1. FeNiGa₂ in P4/mmm, no. 123: r2SCAN K_0 150 GPa
2. ZrMoSi in Pnma: r2SCAN K_0 187 GPa